Simulation summary

| formula | space group | system | functional | remark | result |
|---|---|---|---|---|---|
| Al₃GaP₄S₁₂Se₄ | P1, no. 1 | - | r²SCAN | - | direction-averaged hole mass m_h (harmonic mean) 0.951 m₀ |
| NiPt₅Cu₄ | P4/mmm, no. 123 | - | r²SCAN | - | density of states at the Fermi energy including spin-orbit interaction 0.75 per eV per atom; cohesive energy with SOC 4.73 eV/atom |
| LiRhPtGa | F4̄3m, no. 216 | - | r²SCAN | - | L* 80; CIELAB a* (+ red, − green) 1; b* (CIELAB color) 2; C*_ab 2 |
| ScAlTeO6 | P-31c | Al vacancy | r²SCAN with HSE06 band edges | further charges may be stable | zero-phonon energy for electron capture at a centre of charge -2 3.26 eV; structural relaxation energy after a defect of charge -2 captures an electron 1.32 eV; average vibrational quantum for electron capture by a centre of charge -2 58 meV; lower limit of the Huang-Rhys parameter for electron capture at q = -2 23.0; classical barrier height E_b for radiationless electron capture at defect charge -2 0.71 eV; emission peak energy for radiative electron capture in charge state -2 1.94 eV |
| NaRaH₃ | Pm3̄m, no. 221 | - | r²SCAN | - | occupation n_1s per H atom 1.6; centre of gravity of the occupied H 1s states with respect to the top of the valence band -1.13 eV |
| LaPO₄ | I4₁/a, no. 88 | - | r²SCAN+SOC | - | valence-band spin splitting 0.00 meV; valence-band spin-splitting strength α_v 0.00 eV Å; conduction band spin-splitting energy 0.00 meV; spin-splitting strength α in the conduction band 0.00 eV Å |
| Ta₂Nb₅Pt | I4/mmm, no. 139 | - | r²SCAN | - | first-neighbor distance r(Ta–Nb) 2.81 Å; d_NN(Nb–Nb) 2.83 Å; first-neighbor distance r(Nb–Pt) 2.83 Å |
| CdZn4Se4S | Imm2 | - | HSE | - | high-frequency dielectric constant 5.88; refraction index 2.43; birefringence Δn 0.008; R (below E_g) 0.173; electronic polarizability volume 34.3 Å³ per formula unit |
| Ni₃GeSi₂(001) slab | P2₁/m, no. 11 | 7.9-Å-thick slab | SevenNet-0 (machine-learned potential) | - | surface energy per unit area 1.2 J/m2 |
| Al₂Ni₃As | R3̄m, no. 166 | - | GGA-PBEsol | - | bulk modulus B_0 165 GPa |
| Zn4Si3GeAs8 | C2 | - | r²SCAN | - | computed bandgap 0.0 eV |
| WS2 on Mo0.25W0.75Te2 | - | - | HSE06 with r²SCAN's spin-orbit shift | - | computed bandgap of Mo₀.₂₅W₀.₇₅Te₂ 1.22 eV; computed bandgap of WS₂ 2.04 eV |